tetragonal EuGeN [P4/nmm]; DFT-r2SCAN; total spin moment: 6.73 μB per formula unit
monoclinic CoSc5Se5 [C2/m]; DFT-PBEsol; total spin moment: 0.00 μB per formula unit
hexagonal CaEu2Al3Si3 [P6_3/mmc]; PBE+U (remark: another spin order may be lower); total spin moment: 14.30 μB per formula unit
trigonal LaYCF [P-3m1]; DFT-r2SCAN; total spin moment: 0.00 μB per formula unit
triclinic Be3HCO3(OH) [P1]; DFT-r2SCAN; total spin moment: 0.00 μB per formula unit
trigonal NaTi2Cl6 [P-31m]; TASK; total spin moment: 3.00 μB per formula unit
triclinic Mo13O33 [P1]; r²SCAN+U (remark: the magnetic order is undecided); total spin moment: 0.00 μB per formula unit
orthorhombic AgNiF3 [Cmmm]; r²SCAN+U; total spin moment: 0.00 μB per formula unit